Simulation summary

HSE run on RbAlPH (P63mc, hexagonal), +3% biaxial strain in the (0001) plane, other dimensions held (remark: without LO-TO splitting) finished: top zone-centre optical mode = 1674 cm⁻¹
r²SCAN run on R-niobium pentoxide (remark: without LO-TO splitting) finished: top zone-centre optical mode = 825 cm⁻¹ [measured: highest zone-centre phonon = 995 cm⁻¹ (N, 298 K)]
GGA-PBEsol run on LaAuPb (P63mc, hexagonal), +2.25% shear strain between [1-100] and [0001] (remark: without LO-TO splitting) finished: top zone-centre optical mode = 137 cm⁻¹
LDA run on K2Ca2SbBi (P4mm, tetragonal) (remark: without LO-TO splitting) finished: top zone-centre optical mode = 206 cm⁻¹
r²SCAN run on CsH2AsO4 (Fdd2) (remark: without LO-TO splitting) finished: top zone-centre optical mode = 2687 cm⁻¹
GGA-PBEsol run on BaAgSeF (P4/nmm, tetragonal), +1% uniaxial strain along [100] (remark: without LO-TO splitting) finished: top zone-centre optical mode = 261 cm⁻¹
MACE-MPA-0 (machine-learned potential) run on Fe4CoPd2Ni (P4/mmm, tetragonal) (remark: without LO-TO splitting) finished: top zone-centre optical mode = 217 cm⁻¹
r2SCAN+rVV10 run on protactinium tetrachloride (I41/amd, tetragonal) (remark: without LO-TO splitting) finished: top zone-centre optical mode = 325 cm⁻¹
GGA-PBEsol run on Mg2Zn2S3Te (Amm2, orthorhombic) (remark: without LO-TO splitting) finished: top zone-centre optical mode = 382 cm⁻¹
r²SCAN run on thallium(III) fluoride (Pnma, orthorhombic) (remark: without LO-TO splitting) finished: top zone-centre optical mode = 505 cm⁻¹
MACE-MPA-0 (machine-learned potential) run on ZrPtNi4 (F-43m, cubic) (remark: without LO-TO splitting) finished: top zone-centre optical mode = 320 cm⁻¹
GGA-PBEsol run on CaB2S4 (Cccm, orthorhombic) (remark: without LO-TO splitting) finished: top zone-centre optical mode = 801 cm⁻¹
MACE-MPA-0 (machine-learned potential) run on Zr2NiAsP (P63/mmc, hexagonal) (remark: without LO-TO splitting) finished: top zone-centre optical mode = 436 cm⁻¹
HISS run on δ-Al3Ni2 (P-3m1), -1% uniaxial strain along [11-20] (remark: without LO-TO splitting) finished: top zone-centre optical mode = 383 cm⁻¹
r²SCAN run on GaAl3As3Sb (R3m, rhombohedral) (remark: without LO-TO splitting) finished: top zone-centre optical mode = 378 cm⁻¹
HSE run on Ruddlesden-Popper Ba2ZrO4 (I4/mmm, tetragonal) (remark: without LO-TO splitting) finished: top zone-centre optical mode = 542 cm⁻¹
PET-OMat-S (machine-learned potential) run on RuPb (Pm-3m, cubic) (remark: without LO-TO splitting) finished: top zone-centre optical mode = 130 cm⁻¹
GGA-PBEsol run on MgWRh2 (P4/mmm, tetragonal), +3% biaxial strain in the (100) plane (remark: without LO-TO splitting) finished: top zone-centre optical mode = 251 cm⁻¹
PET-MAD-S 1.6+D3(BJ) (machine-learned potential) run on Ag2SnCl6 (R-3, rhombohedral) (remark: without LO-TO splitting) finished: top zone-centre optical mode = 295 cm⁻¹
PET-MAD-S 1.6+D3(BJ) (machine-learned potential) run on CsRb2Ir3S6 (Cm, monoclinic), -2% biaxial strain in the (001) plane (remark: without LO-TO splitting) finished: top zone-centre optical mode = 355 cm⁻¹
GGA-PBEsol run on W4PdSi5 (P4/mmm, tetragonal) (remark: without LO-TO splitting) finished: top zone-centre optical mode = 310 cm⁻¹
HSE run on GeSi6C (P3m1, trigonal), +0.5% biaxial strain in the (0001) plane (remark: without LO-TO splitting) finished: top zone-centre optical mode = 661 cm⁻¹
PET-OMat-S (machine-learned potential) run on Ni5Si2 (Cccm, orthorhombic) (remark: without LO-TO splitting) finished: top zone-centre optical mode = 412 cm⁻¹
r²SCAN run on AuCd2InSe4 (Cm, monoclinic) (remark: without LO-TO splitting) finished: top zone-centre optical mode = 214 cm⁻¹
r2SCAN+rVV10 run on BaAg2GeSe2S2 (C2, monoclinic) (remark: without LO-TO splitting) finished: top zone-centre optical mode = 385 cm⁻¹
PET-OMat-S (machine-learned potential) run on RbTlCu2H4 (F-43m) (remark: without LO-TO splitting) finished: top zone-centre optical mode = 1681 cm⁻¹
r²SCAN run on Mg3HgS4 (Cmmm, orthorhombic) (remark: without LO-TO splitting) finished: top zone-centre optical mode = 320 cm⁻¹
rVV10 run on stibnite antimony trisulfide (Pnma, orthorhombic), -1% uniaxial strain along [001] (remark: without LO-TO splitting) finished: top zone-centre optical mode = 312 cm⁻¹
PET-OMAD-S (machine-learned potential) run on TaNbMo2P4 (Pmm2) (remark: without LO-TO splitting) finished: top zone-centre optical mode = 421 cm⁻¹
GGA-PBEsol run on Fe2Co (P-3m1, trigonal) (remark: without LO-TO splitting) finished: top zone-centre optical mode = 293 cm⁻¹
GGA-PBEsol run on MnPtNi4 (Cmmm, orthorhombic), -0.75% uniaxial strain along [100] (remark: without LO-TO splitting) finished: top zone-centre optical mode = 269 cm⁻¹
r2SCAN+rVV10 run on Li2TlPdBr6 (P-1, triclinic) (remark: without LO-TO splitting) finished: top zone-centre optical mode = 282 cm⁻¹